{"formula": "CuGaI4", "sg": "Pban", "xc": "r²SCAN", "mean electron mass within the layers in r2SCAN [mₑ]": 0.35}